We ran r2SCAN on GaAc [Cmcm] and found that its electrons per atom (filled shells, Ga 4p) is 2.2 and its band centre from the Fermi level (filled shells, Ga 4p) is -1.90 eV.

We ran r2SCAN on SnAu6Sr2Si [Pmmn] and found that its electrons per atom (filled shells, Au 5d) is 9.7, its band centre from the Fermi level (filled shells, Au 5d) is -4.86 eV, its electrons per atom (filled shells, Sn 5s) is 1.6, its band centre from the Fermi level (filled shells, Sn 5s) is -8.13 eV, its electrons per atom (filled shells, Sn 5p) is 3.3 and its band centre from the Fermi level (filled shells, Sn 5p) is -3.41 eV.

When Al4Nb2Ca [I4/mmm] is calculated with r2SCAN, the electrons per atom (filled shells, Nb 4d) is 4.5, the band centre from the Fermi level (filled shells, Nb 4d) is -1.89 eV, the electrons per atom (filled shells, Al 3p) is 2.3 and the band centre from the Fermi level (filled shells, Al 3p) is -2.71 eV.

When Pt2Pd4La [I4/mmm] is calculated with r2SCAN, the electrons per atom (filled shells, Pt 5d) is 9.0 and the band centre from the Fermi level (filled shells, Pt 5d) is -3.02 eV.

We ran r2SCAN on GaZnAuAg [F-43m] and found that its electrons per atom (filled shells, Ga 4s) is 1.5, its band centre from the Fermi level (filled shells, Ga 4s) is -6.80 eV, its electrons per atom (filled shells, Ga 4p) is 2.9 and its band centre from the Fermi level (filled shells, Ga 4p) is -4.05 eV.

We ran r2SCAN on Ti2CuAu [P4mm] and found that its electrons per atom (filled shells, Ti 3d) is 2.9, its band centre from the Fermi level (filled shells, Ti 3d) is -1.44 eV, its electrons per atom (filled shells, Cu 3d) is 9.7, its band centre from the Fermi level (filled shells, Cu 3d) is -3.24 eV, its electrons per atom (filled shells, Au 5d) is 9.6 and its band centre from the Fermi level (filled shells, Au 5d) is -5.42 eV.

When RhFe4 [R-3m] is calculated with r2SCAN, the electrons per atom (filled shells, Fe 3d) is 6.7, the band centre from the Fermi level (filled shells, Fe 3d) is -2.65 eV, the electrons per atom (filled shells, Rh 4d) is 8.4 and the band centre from the Fermi level (filled shells, Rh 4d) is -3.17 eV.

When PdHf2Ge2 [C2/m] is calculated with r2SCAN, the electrons per atom (filled shells, Ge 4p) is 3.0 and the band centre from the Fermi level (filled shells, Ge 4p) is -3.93 eV.

We ran r2SCAN+U+rVV10 on MoAg3Br2Cl6 [C2/m] and found that its electrons per atom (filled shells, Cl 3p) is 5.4 and its band centre from the Fermi level (filled shells, Cl 3p) is -2.84 eV.

We ran r2SCAN on LaAg4Al [F-43m] and found that its electrons per atom (filled shells, Al 3p) is 2.6 and its band centre from the valence band top (filled shells, Al 3p) is -1.87 eV.

When NaCl-type cerium mononitride is calculated with r2SCAN, the electrons per atom (filled shells, Ce 5d) is 1.6, the band centre from the Fermi level (filled shells, Ce 5d) is -2.72 eV, the electrons per atom (filled shells, Ce 4f) is 1.0, the band centre from the Fermi level (filled shells, Ce 4f) is -0.96 eV, the electrons per atom (filled shells, N 2p) is 3.9 and the band centre from the Fermi level (filled shells, N 2p) is -2.86 eV.

We ran r2SCAN+rVV10 on VPdRbS4 [I4/mcm] and found that its electrons per atom (filled shells, Rb 4p) is 6.0, its band centre from the valence band top (filled shells, Rb 4p) is -10.02 eV, its electrons per atom (filled shells, Pd 4d) is 8.8, its band centre from the valence band top (filled shells, Pd 4d) is -2.42 eV, its electrons per atom (filled shells, V 3d) is 3.8 and its band centre from the valence band top (filled shells, V 3d) is -2.56 eV.

When Sn3La6N2 [I4/mmm] is calculated with r2SCAN, the electrons per atom (filled shells, La 5d) is 1.7, the band centre from the Fermi level (filled shells, La 5d) is -1.96 eV, the electrons per atom (filled shells, La 4f) is 0.2, the band centre from the Fermi level (filled shells, La 4f) is -1.66 eV, the electrons per atom (filled shells, Sn 5s) is 1.4 and the band centre from the Fermi level (filled shells, Sn 5s) is -6.63 eV.

When AuPt2RhBa8 [P2/m] is calculated with r2SCAN, the electrons per atom (filled shells, Ba 5p) is 6.0, the band centre from the Fermi level (filled shells, Ba 5p) is -14.13 eV, the electrons per atom (filled shells, Rh 4d) is 9.1, the band centre from the Fermi level (filled shells, Rh 4d) is -1.63 eV, the electrons per atom (filled shells, Pt 5d) is 9.5 and the band centre from the Fermi level (filled shells, Pt 5d) is -2.87 eV.

We ran r2SCAN+rVV10 on Bi2CdSrK2 [Pmc2_1] and found that its electrons per atom (filled shells, K 3p) is 6.0, its band centre from the valence band top (filled shells, K 3p) is -15.16 eV, its electrons per atom (filled shells, Cd 4d) is 10, its band centre from the valence band top (filled shells, Cd 4d) is -8.76 eV, its electrons per atom (filled shells, Bi 6s) is 1.8 and its band centre from the valence band top (filled shells, Bi 6s) is -10.22 eV.

When GaNi6La2Si [C2/m] is calculated with r2SCAN, the electrons per atom (filled shells, Ga 4s) is 1.3, the band centre from the Fermi level (filled shells, Ga 4s) is -7.17 eV, the electrons per atom (filled shells, Ga 4p) is 2.5, the band centre from the Fermi level (filled shells, Ga 4p) is -2.93 eV, the electrons per atom (filled shells, Si 3p) is 3.1 and the band centre from the Fermi level (filled shells, Si 3p) is -3.71 eV.

When TiLi2K2Se4 [I-42m] is calculated with r2SCAN+rVV10, the electrons per atom (filled shells, K 3p) is 6.0, the band centre from the valence band top (filled shells, K 3p) is -13.16 eV, the electrons per atom (filled shells, Ti 3d) is 2.7, the band centre from the valence band top (filled shells, Ti 3d) is -1.46 eV, the electrons per atom (filled shells, Se 4p) is 5.0 and the band centre from the valence band top (filled shells, Se 4p) is -1.22 eV.

We ran r2SCAN on Au5Pd6As [Immm] and found that its electrons per atom (filled shells, Pd 4d) is 9.3, its band centre from the Fermi level (filled shells, Pd 4d) is -2.64 eV, its electrons per atom (filled shells, Au 5d) is 9.7, its band centre from the Fermi level (filled shells, Au 5d) is -3.98 eV, its electrons per atom (filled shells, As 4s) is 1.6 and its band centre from the Fermi level (filled shells, As 4s) is -12.15 eV.

When ZnRhMn [Cm] is calculated with r2SCAN, the electrons per atom (filled shells, Mn 3d) is 5.6, the band centre from the Fermi level (filled shells, Mn 3d) is -3.10 eV, the electrons per atom (filled shells, Rh 4d) is 8.6, the band centre from the Fermi level (filled shells, Rh 4d) is -2.57 eV, the electrons per atom (filled shells, Zn 3d) is 10 and the band centre from the Fermi level (filled shells, Zn 3d) is -7.45 eV.

When SnAu4Ag3 [I4/mmm] is calculated with r2SCAN, the electrons per atom (filled shells, Ag 4d) is 9.9, the band centre from the Fermi level (filled shells, Ag 4d) is -4.73 eV, the electrons per atom (filled shells, Au 5d) is 9.8, the band centre from the Fermi level (filled shells, Au 5d) is -4.52 eV, the electrons per atom (filled shells, Sn 5s) is 1.7 and the band centre from the Fermi level (filled shells, Sn 5s) is -7.42 eV.

When ordered Mg0.5Zn0.5In [P4/mmm] is calculated with r2SCAN, the electrons per atom (filled shells, Zn 3d) is 10, the band centre from the Fermi level (filled shells, Zn 3d) is -7.63 eV, the electrons per atom (filled shells, In 5s) is 1.4, the band centre from the Fermi level (filled shells, In 5s) is -5.47 eV, the electrons per atom (filled shells, In 5p) is 2.6 and the band centre from the Fermi level (filled shells, In 5p) is -3.45 eV.

We ran r2SCAN on TiNbGe [I4/mmm] and found that its electrons per atom (filled shells, Ti 3d) is 2.9, its band centre from the Fermi level (filled shells, Ti 3d) is -1.54 eV, its electrons per atom (filled shells, Nb 4d) is 4.4, its band centre from the Fermi level (filled shells, Nb 4d) is -2.24 eV, its electrons per atom (filled shells, Ge 4s) is 1.3 and its band centre from the Fermi level (filled shells, Ge 4s) is -9.14 eV.

When alpha-titanium silicocarbide is calculated with r2SCAN, the electrons per atom (filled shells, Ti 3d) is 2.8, the band centre from the Fermi level (filled shells, Ti 3d) is -2.93 eV, the electrons per atom (filled shells, Si 3p) is 2.9, the band centre from the Fermi level (filled shells, Si 3p) is -3.22 eV, the electrons per atom (filled shells, C 2p) is 3.3 and the band centre from the Fermi level (filled shells, C 2p) is -3.46 eV.

We ran r2SCAN+U on SnPtFeO6 [P4_2nm] and found that its electrons per atom (filled shells, Sn 5p) is 0.8, its band centre from the Fermi level (filled shells, Sn 5p) is -4.68 eV, its electrons per atom (filled shells, O 2p) is 5.0 and its band centre from the Fermi level (filled shells, O 2p) is -3.31 eV.

When Ca3Ni6PtB2 [R-3m] is calculated with r2SCAN, the electrons per atom (filled shells, Ni 3d) is 8.9, the band centre from the Fermi level (filled shells, Ni 3d) is -2.05 eV, the electrons per atom (filled shells, Pt 5d) is 9.3, the band centre from the Fermi level (filled shells, Pt 5d) is -3.43 eV, the electrons per atom (filled shells, B 2p) is 2.8 and the band centre from the Fermi level (filled shells, B 2p) is -4.30 eV.

When LaPtZn [P-6m2] is calculated with r2SCAN, the electrons per atom (filled shells, Zn 3d) is 9.9 and the band centre from the Fermi level (filled shells, Zn 3d) is -7.45 eV.

We ran r2SCAN on Zn2Ni3Sr [P6/mmm] and found that its electrons per atom (filled shells, Ni 3d) is 9.1, its band centre from the Fermi level (filled shells, Ni 3d) is -1.50 eV, its electrons per atom (filled shells, Zn 3d) is 10 and its band centre from the Fermi level (filled shells, Zn 3d) is -7.34 eV.

When Ca2ZnGe3 [Pmm2] is calculated with r2SCAN, the electrons per atom (filled shells, Zn 3d) is 9.9, the band centre from the Fermi level (filled shells, Zn 3d) is -8.05 eV, the electrons per atom (filled shells, Ge 4s) is 1.5, the band centre from the Fermi level (filled shells, Ge 4s) is -9.18 eV, the electrons per atom (filled shells, Ge 4p) is 3.5 and the band centre from the Fermi level (filled shells, Ge 4p) is -3.24 eV.

We ran r2SCAN on Bi2IrCoHf2 [Pm] and found that its electrons per atom (filled shells, Bi 6s) is 1.6, its band centre from the valence band top (filled shells, Bi 6s) is -11.77 eV, its electrons per atom (filled shells, Bi 6p) is 3.5 and its band centre from the valence band top (filled shells, Bi 6p) is -3.68 eV.

We ran r2SCAN on In3IrMg2 [P6_3/mmc] and found that its electrons per atom (filled shells, Ir 5d) is 8.3, its band centre from the Fermi level (filled shells, Ir 5d) is -2.34 eV, its electrons per atom (filled shells, In 5s) is 1.1, its band centre from the Fermi level (filled shells, In 5s) is -6.22 eV, its electrons per atom (filled shells, In 5p) is 2.6 and its band centre from the Fermi level (filled shells, In 5p) is -3.62 eV.

We ran r2SCAN on Ca2Pd4Bi3 [Cmce] and found that its electrons per atom (filled shells, Pd 4d) is 9.5, its band centre from the Fermi level (filled shells, Pd 4d) is -3.01 eV, its electrons per atom (filled shells, Bi 6s) is 1.8, its band centre from the Fermi level (filled shells, Bi 6s) is -11.29 eV, its electrons per atom (filled shells, Bi 6p) is 3.6 and its band centre from the Fermi level (filled shells, Bi 6p) is -3.36 eV.

When Au2CuMg8 [C2/m] is calculated with r2SCAN, the electrons per atom (filled shells, Cu 3d) is 9.9, the band centre from the Fermi level (filled shells, Cu 3d) is -3.22 eV, the electrons per atom (filled shells, Au 5d) is 9.8 and the band centre from the Fermi level (filled shells, Au 5d) is -5.28 eV.